Calculated properties

Task: estimate the HSE06+SOC result for electrons in Ag6GeO4(SO4) (I41/amd).
Answer: Seebeck coefficient at 900 K and a carrier concentration of 1e+18 cm⁻³ -418 μV/K, Seebeck coefficient at 900 K and a carrier concentration of 1e+19 cm⁻³ -371 μV/K and Seebeck coefficient at 900 K and a carrier concentration of 1e+20 cm⁻³ -188 μV/K

Q: What does DFT-HSE06 give for wollastonite-2M (calcium metasilicate)?
A: The ε$_{inf}$ is 2.62, the refractive index (RI) is 1.62, the n$_{max}$ − n$_{min}$ is 0.015, the below-gap reflectance is 0.056 and the electronic polarizability is 5.55 Å³ per formula unit.
Experiment gives CaSiO3 (P21/c) a refractive index of 1.63 (wollastonite, monoclinic, at 589 nm, mean index, natural mineral) and a size of the birefringence of 0.015 (wollastonite, monoclinic, at 589 nm, mean value, natural mineral).

Q: What does DFT-PBEsol give for HfNbCu (P4/nmm)?
A: The lowest optical phonon frequency at Γ (imaginary shown as negative) is 64.36 cm^-1.

Q: What does DFT-r2SCAN give for MnPt4Cu4 (I4/mmm)?
A: The real part ε$_{1}$ of the complex permittivity for 633 nm light is -8.3 and the dielectric loss factor ε″ at 633 nm wavelength is 22.